DFT results

Mg4TlPb3 [Im-3m] was studied in DFT (r2SCAN), where its width of the spectral range with hyperbolic behavior equals 0.00 eV, its chroma C* equals 22, its lightness index L* equals 87, its a* equals 22, its b* component in CIE L*a*b* color space equals 6 and its minimum plasma energy over polarizations equals 7.64 eV.
Within DFT (r2SCAN), MgAg₆Ga₅ [C2/m, monoclinic] is found to have a 450 nm reflectance of 80 %, a 550 nm reflectance of 82 %, a 633 nm reflectance of 80 % and a 650 nm reflectance of 80 %.
Er on Ca's site in Ca2Al2Hf2O9 [Pbcn] was studied in r2SCAN with HSE06 band edges, where its N_unpaired (excluding 4f, q = +1) equals 0.00, its N_unpaired (excluding 4f, q = 0) equals 1 and its N_unpaired (excluding 4f, q = -1) equals 0.00.
C₂₆H₃₆NiO₄P₂ [P-1, triclinic] was studied in r2SCAN+rVV10, where its N_v at 300 K equals 2.6e+20 cm^-3, its ΔE to next VB (same spin) equals 0.50 eV and its depth of the opposite-spin valence-band top below the VBM equals 0.89 eV.
Within DFT (LDA), C₆H₁₀F₆N₂Si [P2/c, monoclinic] (at 8 GPa) is found to have a CBM effective mass of 1.42 m0.
Ba₄Sb₂O [I4mm, tetragonal] was studied in r2SCAN+rVV10, where its energy offset between the first and second valence bands equals 0.00 eV.
A neutral missing O atom (site 1 of 8) in CaLa₃Ti₄O₁₂ [Pm, monoclinic] (40-atom cell, from the pure elements) was studied in MACE-MPA-0 (machine-learned potential), where its energy of formation equals 6.3 eV.
Within HSE06+SOC, holes in LaAg3Se3 [R-3] is found to have a maximum power factor divided by relaxation time at 300 K of 9.0 ×10¹⁰ W/(m K² s), a maximum power factor divided by relaxation time at 600 K of 25 ×10¹⁰ W/(m K² s) and a maximum power factor divided by relaxation time at 900 K of 36 ×10¹⁰ W/(m K² s).
Within DFT (r2SCAN), CrAsS [Pca2₁, orthorhombic] is found to have a modulus of rigidity of 67.1 GPa, an elastic modulus of 164 GPa, a ν of 0.22, a crystal density of 5.02 g cm⁻³, a bulk modulus of 99.5 GPa and a universal anisotropy index A^U of 0.16.
Within r2SCAN+rVV10, NaNbOBr₄ [C2, monoclinic] is found to have an in-plane m_e* of 1.0 m0, a conduction-band density-of-states effective mass of 5.3 m0, an effective density of states in the conduction band at 300 K of 3e+20 cm^-3, an energy separation to the next conduction band of 0.55 eV, a hole mass of 2.3 m0 and an in-plane hole effective mass m*_h,∥ of 1.6 m0.
YNb2Pd9 [P4/mmm] was studied in DFT (r2SCAN), where its magnetisation μ_0M equals 0.076 T and its spin polarization at E_F equals 80 %.
AuScSnS₃ [Cmcm, orthorhombic] was studied in r2SCAN shifted to the HSE06 gap, where its RI (long-wavelength limit) equals 3.29, its clamped-ion dielectric permittivity ε(∞) equals 10.8, its RI at 589 nm equals 4.57, its optical birefringence (λ → ∞) equals 0.253, its birefringence at 589 nm equals 1.501 and its photon energy hν at the 1 per micron onset of direct absorption equals 1.75 eV.